Calculated properties

As₄BGa₂In (P3m1, #156); GGA-PBE; unit cell volume 182.6 Å³; number of atoms in the cell 8
Hf₂VW (Fm3̄m, #225); PET-OMat-S (machine-learned potential); unit cell volume (Z = 4) 297.0 Å³; volume per atom 18.56 Å³
CGe₈Si (R3m, #160); SCAN+rVV10; unit cell volume (hexagonal axes, 30 atoms) 603.9 Å³
SrSc2O4 (Pnma); r²SCAN; unit cell volume (Z = 4) 348.9 Å³
In3Al2GaP6 (C2/m); HISS; unit cell volume (24 atoms) 433.7 Å³
GeHf₃Mg₂O₁₀ (Cm, #8); r²SCAN; unit cell volume 403.7 Å³; number of atoms in the cell 32
BeHg₃S₂Te₂ (R3m, #160); GGA-PBEsol; unit cell volume (hexagonal axes, 24 atoms) 637.4 Å³; volume per atom 26.56 Å³
CsNa₂OSe₃Ta (Cm, #8); r²SCAN; unit cell volume 463.6 Å³; number of atoms in the cell 16